Computed values

## Pd2Zr (space group Fmmm)
PET-MAD-S 1.6 (machine-learned potential) results
unit-cell volume (Z = 4): 205.7 Å³